Simulation summary

- Sb4 Zr5 in P63/mcm, #193: PBEsol, quasi-harmonic to first order, at constant pressure, with the electrons' part, if any molar heat capacity C_p at 300 K using the PBEsol functional 223.2 J/(mol K)
- P1 Rh2 in Fm-3m, #225: PBEsol, quasi-harmonic to first order, at constant pressure, with the electrons' part, if any molar heat capacity C_p at 300 K using the PBEsol functional 68.1 J/(mol K)
- Au1 O6 Pd2 Zn1 in Cmmm, #65: PBEsol, quasi-harmonic to first order, at constant pressure molar heat capacity C_p at 300 K using the PBEsol functional 197 J/(mol K)
- LiPdH in P4/mmm: PBEsol, quasi-harmonic to first order, at constant pressure, with the electrons' part, if any molar heat capacity C_p at 300 K using the PBEsol functional 57.0 J/(mol K)
- B8 Th1 U3 in P6/mmm, #191: PBEsol, quasi-harmonic to first order, at constant pressure, with the electrons' part, if any molar heat capacity C_p at 300 K using the PBEsol functional 215 J/(mol K)
- rock-salt SnSb in Fm-3m: PBEsol, quasi-harmonic to first order, at constant pressure molar heat capacity C_p at 300 K using the PBEsol functional 51.2 J/(mol K)
- Er2AlSi2 in Immm: PBEsol, quasi-harmonic to first order, at constant pressure molar heat capacity C_p at 300 K using the PBEsol functional 117.0 J/(mol K)
- B6 Gd1 Mn2 in Immm, #71: PBEsol, quasi-harmonic to first order, at constant pressure, with the electrons' part, if any molar heat capacity C_p at 300 K using the PBEsol functional 148.5 J/(mol K)
- ZrNbSi in P4/nmm: PBEsol, quasi-harmonic to first order, at constant pressure molar heat capacity C_p at 300 K using the PBEsol functional 68.7 J/(mol K)
- B1 Be1 Nb1 in P-6m2, #187: PBEsol, quasi-harmonic to first order, at constant pressure, with the electrons' part, if any molar heat capacity C_p at 300 K using the PBEsol functional 48.9 J/(mol K)
- zinc blende MgSe in F-43m, #216: PBEsol, quasi-harmonic to first order, at constant pressure molar heat capacity C_p at 300 K using the PBEsol functional 46.2 J/(mol K); vs observed: MgSe (rock salt, Fm-3m): heat capacity = 47.98 J/(mol K) (298 K)
- Er3 Sm3 Tl2 in Im-3m, #229: PBEsol, quasi-harmonic to first order, at constant pressure, with the electrons' part, if any molar heat capacity C_p at 300 K using the PBEsol functional 208.0 J/(mol K)
- rock salt NdP: PBEsol, quasi-harmonic to first order, at constant pressure molar heat capacity C_p at 300 K using the PBEsol functional 47.2 J/(mol K)
- Al4 P3 Si9 in P-4m2, #115: PBEsol, quasi-harmonic to first order, at constant pressure, with the electrons' part, if any molar heat capacity C_p at 300 K using the PBEsol functional 330 J/(mol K)
- Cd12 Hg2 La2 Zn3 in R-3m, #166: PBEsol, quasi-harmonic to first order, at constant pressure, with the electrons' part, if any molar heat capacity C_p at 300 K using the PBEsol functional 492 J/(mol K)
- Sr4Bi3 in I-43d: PBEsol, quasi-harmonic to first order, at constant pressure, with the electrons' part, if any molar heat capacity C_p at 300 K using the PBEsol functional 179.9 J/(mol K)
- Ge2 Ir1 Th2 in C2/m, #12: PBEsol, quasi-harmonic to first order, at constant pressure molar heat capacity C_p at 300 K using the PBEsol functional 124.5 J/(mol K)
- cubic sodium tungsten bronze Na3W4O12 in Im-3, #204: PBEsol, quasi-harmonic to first order, at constant pressure, with the electrons' part, if any molar heat capacity C_p at 300 K using the PBEsol functional 376 J/(mol K)
- Ca1 Hg3 in Pm-3m, #221: PBEsol, quasi-harmonic to first order, at constant pressure, with the electrons' part, if any molar heat capacity C_p at 300 K using the PBEsol functional 107.6 J/(mol K)
- B4 Be1 Ni4 in C2/m, #12: PBEsol, quasi-harmonic to first order, at constant pressure, with the electrons' part, if any molar heat capacity C_p at 300 K using the PBEsol functional 171.0 J/(mol K)
- Sn1 Yb2 in P63/mmc, #194: PBEsol, quasi-harmonic to first order, at constant pressure, with the electrons' part, if any molar heat capacity C_p at 300 K using the PBEsol functional 78.0 J/(mol K)
- Cd1 Mg2 Pb2 Pd5 in R3m, #160: PBEsol, quasi-harmonic to first order, at constant pressure, with the electrons' part, if any molar heat capacity C_p at 300 K using the PBEsol functional 254 J/(mol K)
- Pd3 Se2 Tl2 in R-3m, #166: PBEsol, quasi-harmonic to first order, at constant pressure molar heat capacity C_p at 300 K using the PBEsol functional 177.8 J/(mol K)
- Al3 Re5 Sc4 in P-6m2, #187: PBEsol, quasi-harmonic to first order, at constant pressure, with the electrons' part, if any molar heat capacity C_p at 300 K using the PBEsol functional 286 J/(mol K)